Calculated properties

[r2SCAN, against HSE06's band edges] hexagonal Ga5HO8 (P63mc), Zn incorporated on the Ga sublattice (Zn(Ga)): ionisation energy of the defect's deepest level with respect to the closer band edge = 1.23 eV, dopant acceptor ionisation energy from the valence-band edge = 1.23 eV
[DFT-r2SCAN] tetragonal As4BeCdSi2 (I-4), at 600 kelvin: frequency below which phonons contribute 50% of κ_L = 42 cm^-1, frequency below which phonons contribute 90% of κ_L = 124 cm^-1
[DFT-r2SCAN] hexagonal GaN5Sr6 (P63/mcm): specific heat capacity at 300 K = 0.403 J/g·K
[r2SCAN+rVV10 with HSE06 band edges] Ccce AuSn4(001) on Fddd BaAu2P4(011) (remark: this method failed a lab check: a barrier's change between two metals on one substrate): n-type Schottky barrier height = 0.472 eV, p-type Schottky barrier height = 0.294 eV
[DFT-r2SCAN] tetragonal Ni2ScZn (I4/mmm): g(E_F) = 0.69 per eV per atom
[DFT-r2SCAN] orthorhombic C2NiTb (Amm2): 5d-projected local density of states at the Fermi level per eV per terbium atom = 0.45, 3d-projected local density of states at the Fermi level per eV per nickel atom = 0.30, 2p-projected local density of states at the Fermi level per eV per carbon atom = 0.15
[r2SCAN with HSE06 band edges] Li2HfO3 (C2/c), interstitial Li, in the growth that favours it most (remark: further charges may be stable): defect formation energy E^f for a mid-gap Fermi level = -0.52 eV
[DFT-r2SCAN] NaZr2(AsO4)3 (R-3c): electric field gradient (EFG) V_zz at sodium nuclei = -0.72 ×10²¹ V/m², sodium electric field gradient (EFG) asymmetry parameter = 0.00, magnitude of the Na quadrupole coupling constant = 1.82 MHz, highest ν_NQR(Na) = 0.908 MHz, electric field gradient (EFG) V_zz at zirconium nuclei = -0.94 ×10²¹ V/m², zirconium electric field gradient (EFG) asymmetry parameter = 0.00